With DFT (r2SCAN), we obtain for Zr2TiIn2 (C2/m) a magnitude of e²qQ/h at the Ti site of 22.0 MHz, a highest pure quadrupole resonance frequency of titanium of 4.23 MHz, a Vzz(In) of -11.2 ×10²¹ V/m², an In-site field-gradient asymmetry parameter of 0.04, a magnitude of e²qQ/h at the In site of 209 MHz and a highest pure quadrupole resonance frequency of indium of 34.8 MHz. As measured, Cu2CdGeS4 (orthorhombic, Pmn21) has a band gap of 2.05 eV. Calculations on stannite copper cadmium germanium sulfide with hybrid DFT (HSE06) yield a calculated E_gap of 1.66 eV. With r2SCAN+rVV10, we obtain for Ba3LaTe4 (Cmmm, No. 65) an abs. cross section per particle volume (small sphere in water, 400–700 nm) of 2.3 μm²/μm³ and an abs. cross section per particle volume (small sphere in water, 700–1350 nm) of 8.4 μm²/μm³. With r2SCAN+rVV10, we obtain for Ag2SiTe3 (Imm2) a solar absorptance of an opaque sample of 70 %, a luminous transmittance T_lum for a 10 nm thin film of 51 %, a spectral width of the indefinite-permittivity range of 0.27 eV and a mean ε2 over 800–2500 nm (interband only, no Drude term) of 4.2. Calculations on orthorhombic BaNb2O6 (010) with a fluorite-type NiSi2 (110) overlayer with r2SCAN+rVV10 (remark: this method failed a lab check: work of separation) yield an ideal work of separation (W_sep) of 0.685 J/m2. Calculations on Sr2PdBi2 (C2/m) with r2SCAN+rVV10 yield a mean ε2 over 800–2500 nm (interband only, no Drude term) of 16. With DFT (r2SCAN), we obtain for Y2In3Ge (Pmm2) a Vzz(Ge) of -9.82 ×10²¹ V/m², a Ge-site field-gradient asymmetry parameter of 0.48, a magnitude of e²qQ/h at the Ge site of 46.6 MHz and a highest pure quadrupole resonance frequency of germanium of 7.61 MHz. With optB86b-vdW, we obtain for PbSe3 (P21/m, No. 11) a V/N of 29.2 Å3/atom. Calculations on Co3Rh4 (I4/mmm, No. 139) with DFT (r2SCAN) yield a magnetic moment per atom of 1.42 μ_B/atom. With DFT (r2SCAN), we obtain for Y3Zn3Si (Imm2, No. 44) a mean Bader basin volume V_Bader of Y of 18.0 Å^3, a mean Bader basin volume V_Bader of Zn of 25.1 Å^3 and a mean Bader basin volume V_Bader of Si of 24.6 Å^3. Calculations on MgHf3CN3 (Pm-3m, No. 221) with DFT (r2SCAN) yield a photon-energy span of the optically clear window above the lowest-lying plasmon mode of 0.00 eV, a photon-energy span of the hyperbolic band of 0.00 eV, a C* (CIE L*C*h) of 12, a color coordinate L* of 46, an a* of 8 and a b* component in CIE L*a*b* color space of -9. With hybrid DFT (HSE06), we obtain for PbSi4C (Imm2, No. 44) a lowest zone-center optical phonon frequency (negative if imaginary) of 64.28 1/cm. With r2SCAN+rVV10, we obtain for hafnium silicon lanthanum oxynitride glass (Si/(Hf+Si+La) = 0.37, La/(Hf+Si+La) = 0.13, N/(N+O) = 0.13) (remark: a learned potential made the glass) a density of 6.566 g/cm^3, a Young's modulus (Y) of 112.147 GPa, a mean number of nearest neighbours around a cation of 5.476, a mean bond distance of 2.060 Å and a formation energy per atom of -3.167 eV/atom. With DFT (r2SCAN), we obtain for CaPdZnGa2 (I-4m2, No. 119) a magnitude of e²qQ/h at the Zn site of 0.852 MHz, a highest pure quadrupole resonance frequency of zinc of 0.256 MHz, a Vzz(Ga) of -1.78 ×10²¹ V/m², a Ga-site field-gradient asymmetry parameter of 0.63, a magnitude of e²qQ/h at the Ga site of 7.38 MHz and a highest pure quadrupole resonance frequency of gallium of 3.92 MHz. With hybrid DFT (HSE06), we obtain for CuAlHfS4 (Imma, No. 74) a calculated lowest direct bandgap of 1.08 eV, a calculated band gap including spin-orbit coupling of 1.08 eV and a calculated smallest same-k valence-to-conduction gap with SOC of 1.08 eV. With DFT (r2SCAN), we obtain for MgRuPdSn (F-43m) a nearest-neighbour Mg–Pd distance of 2.75 Å, a nearest-neighbour Mg–Ru distance of 2.75 Å and a nearest-neighbour Ru–Sn distance of 2.75 Å. With DFT (r2SCAN), we obtain for the V_Si–V_N pair in sinoite (disilicon dinitride oxide) (remark: v_N–v_Si(-3) can rearrange into a lower defect; v_N–v_Si(-3) may not be converged; v_N–v_Si can rearrange into a lower defect; v_N can rearrange into a lower defect; the host may rearrange around v_Si(-2); v_Si can rearrange into a lower defect) a binding energy ((V_N-V_Si)′′′ formed from V_N′ + V_Si′′, energy cost of separating the pair) of 5.26 eV. With PBEsol+DMFT, we obtain for VNi7 (Fm-3m, No. 225) a maximum dynamically screened moment of a d shell in the paramagnetic state of 0.343 μB and a max. instantaneous d moment of 1.940 μB. With hybrid DFT (HSE06), we obtain for ZnInGaTe4 (I-4) a calculated lowest direct bandgap of 1.87 eV, a calculated band gap including spin-orbit coupling of 1.56 eV and a calculated smallest same-k valence-to-conduction gap with SOC of 1.56 eV. With DFT (r2SCAN), we obtain for Ba2RhNbO6 (Fm-3m) a shear modulus μ of 98.9 GPa, a Young's modulus (Y) of 250 GPa, a negative ratio of transverse to axial strain of 0.26, a density of 7.08 g/cm^3, a bulk modulus of elasticity of 176 GPa and an elastic anisotropy index Aᵁ of 0.09. Calculations on Er2Mn3Si5 (P4/mnc, No. 128) with DFT (r2SCAN) yield an unscreened intraband plasma energy of 1.73 eV, a minimum Drude plasma frequency over polarization directions of 1.30 eV, a lowest plasmon frequency of 18.33 eV, a solar absorptance of an opaque sample of 48 %, a luminous transmittance T_lum for a 10 nm thin film of 23 % and a spectral width of the indefinite-permittivity range of 0.00 eV. With r2SCAN+rVV10, we obtain for SnF2 (C2/m) an energy cost of exfoliation per unit area (ΔE_exf) of 14.5 meV/Å^2, an energy per atom required to isolate a layer from the bulk of 57 meV per atom and a depth of the monolayer valence band maximum below the vacuum level of 6.43 eV. Calculations on PrHAt2 (R3m, No. 160) with r2SCAN+rVV10 yield a nearest-neighbour Pr–H distance of 2.42 Å and a nearest-neighbour Pr–At distance of 3.32 Å. With DFT-PBEsol, we obtain for Mn3Co3Pt2Ni2 (P4mm, No. 99) a magnetic moment per atom of 1.78 μ_B/atom.